Calculated properties

crystal & symmetry & theory & bulk modulus B [GPa] \\
\hline
monoclinic NbMnLaCaO6 & P21 & r2SCAN+U & 148 \\